DFT results

Ba2HfTe2Se2 (space group I4/mmm) was studied in r2SCAN+rVV10, where its total magnetic moment per formula unit equals 0.00 μB. YCo2Al3Si2O12 (space group I41/acd) was studied in r2SCAN+U, where its total magnetic moment per formula unit equals 0.00 μB.